DFT results

r²SCAN predicts that Mn8Si2B3 (Pmmn, #59) has a modulus of rigidity of 115 GPa, an E of 275 GPa, a Poisson's ratio ν of 0.20, a mass per unit volume of 6.23 g/cm^3, an incompressibility K of 153 GPa and a universal elastic anisotropy (AU) of 0.38.
r²SCAN predicts that Y2MnCoGe2C (Cm, #8) has an Y 4d electron count per atom (filled states) of 2.1, a Mn 3d electron count per atom (filled states) of 5.7, an EF-referenced center of mass of the occupied Mn 3d partial DOS of -2.67 eV, a Co 3d electron count per atom (filled states) of 7.8, an EF-referenced center of mass of the occupied Co 3d partial DOS of -2.21 eV and a Ge 4s electron count per atom (filled states) of 1.4.
r²SCAN with HSE06 band edges gives Ge on Ca's site in Ca2GeO4 (Pnma) (site 4a at 0 0 0) (remark: further charges may be stable) a transition level (2+/0) above Ev of 3.16 eV and a transition level (2+/0) below Ec of 2.30 eV.
r²SCAN+rVV10 gives C11H11CuN3O8 (P-1, #2) an E_hull of 289 meV atom⁻¹, a cohesive energy of 4.89 eV per atom and a mass per unit volume of 1.93 g/cm^3.
r²SCAN+rVV10 and r²SCAN predicts that SnP2S6 (R3) has a largest squared electromechanical coupling factor for thickness-shear vibration of 0.4 %, a thin-film piezo coefficient e31f (max.) of 0.15 C/m2 and a largest energy harvesting figure of merit e31,f²/ε of 0.19 GPa.
Boltzmann equation in r²SCAN+U+rVV10 predicts that Mg2MnF6 (P4_2/mnm, #136) (temperature: 300, grain: 20) has a mean phonon Γ/ω at 300 K (r2SCAN+U BTE) of 1.82 % and a proportion of κ_lat due to intermode phonon tunnelling at 300 K (Boltzmann transport, r²SCAN+U) of 7.94 %.
HSE06 gives La3CSe2 (C2/c, #15) a computed VBM–CBM gap of 0.0 eV.
r²SCAN+rVV10 with HSE06 band edges gives an In2Se3-down/MgPSe3 heterobilayer (remark: this method failed a lab check: barrier for holes) an Ev(MgPSe3) - Ev(In2Se3-down) of -1.10 eV.
r²SCAN+rVV10 gives Tl2HgNpBr6 (R3) an in-plane (ab) hole effective mass of 4.0 mₑ and a hole effective mass along c of 1.0 mₑ.
HSE06 predicts that the (110) facet of MgMnBi2S4Br2 (C2/m, #12) (11.1 Å film) (remark: not the ground state) has a VBM depth below vacuum of 6.2 eV.
r²SCAN gives the (130) surface of BaGa2O4 (Cmc21) (ending in O (out of GaO) over Ga (out of GaO) and Ba, from the bulk band edges) a VBM depth below vacuum of 6.3 eV.
r²SCAN gives ZrPt9Al2 (P4/mmm, #123) a density of states at the Fermi level of 0.55 per eV per atom.
r²SCAN predicts that CoIrSn4 (P4/mmm, #123) has an average net Bader charge per Co atom of -0.55 e, an average net Bader charge per Ir atom of -1.35 e and an average net Bader charge per Sn atom of 0.47 e.
r²SCAN with HSE06 band edges gives Ta vacancy in MgTa2O6 (P42/mnm) (in the growth that favours it most) a formation energy with the Fermi level at midgap of 4.34 eV.
PBEsol gives NiAs-type BaO (P6_3/mmc, #194) (-3% biaxial strain in the (11-20) plane) a minimum optical phonon frequency ω_min at the Γ point (imaginary modes negative) of 87.35 cm-1.
r²SCAN predicts that Ta2S (Pbcm, #57) has a mean onsite force constant of the tantalum atoms of 237 N/m and a mean onsite force constant of the sulfur atoms of 185 N/m.
r²SCAN+rVV10 gives a-Si0.63Sr0.21Y0.09Al0.07OxNy (N/(N+O) = 0.17) (remark: a learned potential made the glass) a mass density ρm of 3.304 g/cm^3, an E of 83.9 GPa, a mean cation coordination number of 4.82, an average bond distance of 2.033 Å and an energy of formation of -2.83 eV per atom.
r²SCAN gives Y4Ru3Pt (Pmmm) an average net Bader charge per Y atom of 1.57 e, an average net Bader charge per Ru atom of -1.51 e and an average net Bader charge per Pt atom of -1.74 e.
PBEsol predicts that ScAl5N6 (P31m, #157) has an incompressibility of 190 GPa.
HSE06+SOC gives positive charge carriers (holes) in hexagonal GeSb4Te7 a thermopower S with 1e+18 carriers/cm³ at 600 K of 113 μV/K, a thermopower S with 1e+19 carriers/cm³ at 600 K of 231 μV/K and a thermopower S with 1e+20 carriers/cm³ at 600 K of 154 μV/K.
HSE06 gives a Tb dopant on a Hg site in Ag4HgGe2S7 (Cc, #9) (remark: 4f levels left out) a donor level (+/0) above Ev of 1.61 eV and a donor level (+/0) below Ec of 0.01 eV.
r²SCAN+rVV10 gives SrPdZrTe3 (P2_1/m, #11) a 450 nm reflectance of 38 %, a 550 nm reflectance of 35 %, a 633 nm reflectance of 39 % and a 650 nm reflectance of 38 %.
r²SCAN gives ZnPdF4 (C2/c) an elastic constant C44 of 48.0 GPa, an elastic constant C55 of 33.4 GPa, an elastic constant C66 of 30.9 GPa, an elastic constant C15 of -2.9 GPa, an elastic constant C25 of -3.2 GPa and an elastic constant C35 of -8.2 GPa.
r²SCAN predicts that Zn2SiSe4 (I-42m, #121) (at 600 K) has a median mean free path of heat-carrying phonons of 43 nm, a median group speed of heat-conducting phonon modes of 2.2 km s⁻¹ and a median lifetime of heat-carrying phonons of 18 ps.